Computed values

We ran r2SCAN+rVV10 with HSE06 band edges on a substitutional N impurity at the S site (NS) in InScS3 (space group Cmc21) (Wyckoff position 4a at (0, 0.39, 0.68), chemical potentials most favourable to the defect) (remark: further charges may be stable) and found that its defect formation energy ΔH_D,q (q = +1, E_F = E_V) is 3.04 eV, its defect formation energy ΔH_D,q (q = 0, E_F = E_V) is 2.62 eV and its defect formation energy ΔH_D,q (q = -1, E_F = E_V) is 2.92 eV. When a substitutional Si impurity at the As site (SiAs) in Zn2Sr2As3 (space group C2/m) (Wyckoff position 4i (0.11, 0, 0.96), at the chemical potential limit that most favours the defect) is calculated with r2SCAN with HSE06 band edges, the defect formation energy ΔH_D,q (q = 0, E_F = E_V) is 2.08 eV and the defect formation energy ΔH_D,q (q = -1, E_F = E_V) is 2.09 eV. When O on As's site in CuAu-I ordered InGaAs2 (space group P-4m2) (in the growth that favours it most) is calculated with r2SCAN+rVV10 with HSE06 band edges, the defect formation energy ΔH_D,q (q = +1, E_F = E_V) is 1.64 eV, the defect formation energy ΔH_D,q (q = 0, E_F = E_V) is 2.25 eV and the defect formation energy ΔH_D,q (q = -1, E_F = E_V) is 2.65 eV. When a Te vacancy (VTe) in Cd2TeSe (space group I-42d) (under the most favorable growth conditions for the defect) is calculated with r2SCAN+rVV10 with HSE06 band edges (remark: further charges may be stable), the defect formation energy ΔH_D,q (q = +2, E_F = E_V) is -0.04 eV and the defect formation energy ΔH_D,q (q = 0, E_F = E_V) is 1.71 eV. When a Bi vacancy (VBi) in BiSrO3 (space group P21/c) (2d (0.5, 0, 0.5), μ_i fixed by equilibrium with the decomposition products) is calculated with r2SCAN with HSE06 band edges (remark: further charges may be stable), the defect formation energy ΔH_D,q (q = +3, E_F = E_V) is 0.32 eV, the defect formation energy ΔH_D,q (q = +1, E_F = E_V) is 1.35 eV, the defect formation energy ΔH_D,q (q = -1, E_F = E_V) is 3.36 eV and the defect formation energy ΔH_D,q (q = -3, E_F = E_V) is 3.88 eV. We ran r2SCAN with HSE06 band edges on a substitutional N impurity at the O site (NO) in weberite-type TaY3O7 (space group C2221) (Wyckoff position 4b at (0, 0.43, 0.25), most favourable chemical potential limit for the defect) and found that its defect formation energy ΔH_D,q (q = +3, E_F = E_V) is -0.78 eV, its defect formation energy ΔH_D,q (q = +2, E_F = E_V) is -0.18 eV, its defect formation energy ΔH_D,q (q = 0, E_F = E_V) is 2.27 eV and its defect formation energy ΔH_D,q (q = -1, E_F = E_V) is 3.26 eV. We ran r2SCAN with HSE06 band edges on an O vacancy (VO) in AlSiO3 (space group P-31m) (under the most favorable growth conditions for the defect) and found that its defect formation energy ΔH_D,q (q = +2, E_F = E_V) is -1.94 eV, its defect formation energy ΔH_D,q (q = +1, E_F = E_V) is -0.14 eV, its defect formation energy ΔH_D,q (q = 0, E_F = E_V) is 2.11 eV and its defect formation energy ΔH_D,q (q = -1, E_F = E_V) is 7.96 eV. We ran r2SCAN+rVV10 with HSE06 band edges on N on Te's site in ZnBeTe2 (space group Pmn21) (site 2a at 0 0.39 0.27, in the growth that favours it most) and found that its defect formation energy ΔH_D,q (q = 0, E_F = E_V) is 3.28 eV and its defect formation energy ΔH_D,q (q = -1, E_F = E_V) is 3.34 eV. We ran r2SCAN with HSE06 band edges on a H vacancy (VH) in TlHCO2 (space group Pnna) (atomic chemical potentials pinned by the products of host decomposition) and found that its defect formation energy ΔH_D,q (q = +1, E_F = E_V) is -1.31 eV, its defect formation energy ΔH_D,q (q = 0, E_F = E_V) is 1.30 eV and its defect formation energy ΔH_D,q (q = -1, E_F = E_V) is 4.35 eV. When a substitutional F impurity at the O site (FO) in HfAs8O18 (space group C2/c) (8f position, fractional coordinates 0.2, 0.44, 0.56, synthesis conditions most favouring the defect) is calculated with r2SCAN with HSE06 band edges, the defect formation energy ΔH_D,q (q = +1, E_F = E_V) is -1.32 eV, the defect formation energy ΔH_D,q (q = 0, E_F = E_V) is 2.06 eV and the defect formation energy ΔH_D,q (q = -1, E_F = E_V) is 4.14 eV. When an O vacancy (Vac_O) in β-V2O5 (position 2e, fractional coordinates 0.68, 0.25, 0.0, with the crystal's decomposition phases as atomic reservoirs) is calculated with r2SCAN+rVV10 with HSE06 band edges (remark: further charges may be stable), the defect formation energy ΔH_D,q (q = +2, E_F = E_V) is -2.79 eV and the defect formation energy ΔH_D,q (q = +1, E_F = E_V) is -0.67 eV. We ran r2SCAN with HSE06 band edges on a Zn antisite on the Be site (ZnBe) in BeZn2O3 (space group Imm2) (under the most favorable growth conditions for the defect) and found that its defect formation energy ΔH_D,q (q = 0, E_F = E_V) is -0.01 eV. When a Ti interstitial (Ti_i) in TiZr3O8 (space group I-42m) (under the most favorable growth conditions for the defect) is calculated with r2SCAN with HSE06 band edges (remark: further charges may be stable), the defect formation energy ΔH_D,q (q = +5, E_F = E_V) is -11.77 eV, the defect formation energy ΔH_D,q (q = +4, E_F = E_V) is -10.84 eV, the defect formation energy ΔH_D,q (q = +3, E_F = E_V) is -7.56 eV, the defect formation energy ΔH_D,q (q = +2, E_F = E_V) is -4.21 eV and the defect formation energy ΔH_D,q (q = 0, E_F = E_V) is 3.54 eV. We ran r2SCAN+rVV10 with HSE06 band edges on a substitutional Ni impurity at the Zn site (NiZn) in In2ZnTeSe3 (space group P1) (under the most favorable growth conditions for the defect) and found that its defect formation energy ΔH_D,q (q = +2, E_F = E_V) is 1.32 eV, its defect formation energy ΔH_D,q (q = +1, E_F = E_V) is 0.59 eV, its defect formation energy ΔH_D,q (q = 0, E_F = E_V) is 0.59 eV, its defect formation energy ΔH_D,q (q = -1, E_F = E_V) is 1.90 eV and its defect formation energy ΔH_D,q (q = -2, E_F = E_V) is 4.03 eV. When a W antisite on the Mg site (WMg) in WMg3N4 (space group Pmn21) (Wyckoff position 4b at (0.25, 0.33, 0.5), most favourable chemical potential limit for the defect) is calculated with r2SCAN with HSE06 band edges, the defect formation energy ΔH_D,q (q = -2, E_F = E_V) is 13.26 eV and the defect formation energy ΔH_D,q (q = -3, E_F = E_V) is 18.37 eV. When Sb on Te's site in sulvanite Cu3NbTe4 (space group P-43m) (in the growth that favours it most) is calculated with r2SCAN+rVV10 with HSE06 band edges, the defect formation energy ΔH_D,q (q = 0, E_F = E_V) is 1.40 eV and the defect formation energy ΔH_D,q (q = -1, E_F = E_V) is 1.64 eV.